First-principles data

Within GGA-PBE, Ni2H [R-3m] is found to have a unit cell volume (hexagonal axes) of 71.41 Å³ and a number of atoms in the cell of 9. ZrOSe [Pnma] was studied in GGA-PBE, where its unit cell volume equals 201.6 Å³, its number of formula units Z equals 4 and its volume per atom equals 16.80 Å³.